Calculated properties

Ca3NbO6 (P21/c) by r²SCAN → electron occupation of the 4d subshell per niobium atom 2.5, normalized first moment of the occupied Nb 4d projected density of states about EF -3.19 eV, electron occupation of the 2p subshell per oxygen atom 5.1, normalized first moment of the occupied O 2p projected density of states about EF -1.61 eV
BaSnAs2 (I-42d) by r²SCAN+rVV10 → calculated density 5.41 g/cm³, cohesive energy 3.68 eV atom⁻¹
BaFeSeO6 (P312), in the BaFeTeO6 lattice by PBEsol (remark: doubtful) → maximum atom-resolved spin moment 1.683 μ_B
SrLaAgTe2S (Cmcm) by HSE06 + spin-orbit coupling → a-axis electrical conductivity per relaxation time σ/τ of the undoped material at 900 K 0.0017 ×10¹⁸ per Ω m s, intrinsic σ/τ along b at 900 K 0.00095 ×10¹⁸ per Ω m s, c-axis electrical conductivity per relaxation time σ/τ of the undoped material at 900 K 0.00040 ×10¹⁸ per Ω m s
Sc3Ag2Zn9 (Immm) by r²SCAN → hyperbolic bandwidth 0.00 eV, avg. Im ε_inter for λ from 800 to 2500 nm 43
MoO2 (Pbcn) by LAK → computed electronic band gap 0.00 eV
Sn3SbAs (P63/mmc) by r²SCAN+rVV10 → net magnetization 0.00 μB/atom
VMnNi6 (P4/mmm) by r²SCAN → ρ × λ (worst axis) 23.8 ×10⁻¹⁶ Ω m², transport spin polarization Pt 15 %